Simulation summary

compound  symmetry  functional  result
rhombohedral BaIn2SnBr6  R3  r²SCAN+rVV10  field gradient Vzz (Ba) 4.33 ×10²¹ V/m²; field gradient's asymmetry (Ba) 0.00; quadrupole coupling size (Ba) 24.7 MHz; highest NQR line (Ba) 12.3 MHz; field gradient Vzz (Sn) -4.22 ×10²¹ V/m²; field gradient's asymmetry (Sn) 0.00
C9H15GdO12  Cc  r²SCAN+rVV10  field gradient Vzz (Gd) 5.38 ×10²¹ V/m²; field gradient's asymmetry (Gd) 0.33; quadrupole coupling size (Gd) 165 MHz; highest NQR line (Gd) 84.1 MHz